crystal & space group & case & method & result \\
\hline
SrNiCuGa & R3m & - & PBEsol+DMFT & coefficient of the T-linear term in the electronic heat capacity 5.572 mJ/(mol K²) \\
Co2 Rh1 Sb3 & P6$_3$/mmc, hexagonal & - & PET-OMat, harmonic, at constant volume, on a structure that the potential relaxed and DFT didn't & MLIP harmonic C$_V$(298 K) 142.8 J/(mol K) \\
Au1 Ba1 Ir1 Ni1 & R3m, rhombohedral & using the BaIrNiCu cell parameters & PBEsol+DMFT & coefficient of the T-linear term in the electronic heat capacity 8.032 mJ/(mol K²) \\
Ni4 Si1 Y1 & Cmmm, orthorhombic & - & DFT-r2SCAN & energy above hull (E$_{hull}$) 0.0 meV per atom; crystal binding energy relative to isolated atoms 5.15 eV atom⁻¹; N(E$_F$) 0.59 per eV per atom; unrenormalized Sommerfeld coefficient γ$_0$ 8.34 mJ/(mol K²); crystallographic density D$_x$ 7.32 g cm⁻³ \\